Computed values

r²SCAN+D4 gives Nb2Se2S (P21/m) a shear modulus of elasticity of 51 GPa and a Young's modulus E of 127 GPa.